Computed values

Within DFT-HSE06, Ba2Ca2SbBiSe (I4mm) is found to have a volume of 37.7 Å³/atom.
Within r²SCAN with HSE06 band edges, a substitutional Fe impurity at the Er site in NaErS₂ (R-3m, rhombohedral) (remark: 4f levels left out) is found to have a transition level above valence band (+2/+1) of 0.13 eV, a transition level below conduction band (+2/+1) of 3.13 eV, a transition level above valence band (+1/0) of 0.39 eV, a transition level below conduction band (+1/0) of 2.87 eV, a transition level above valence band (0/-1) of 1.76 eV and a transition level below conduction band (0/-1) of 1.49 eV.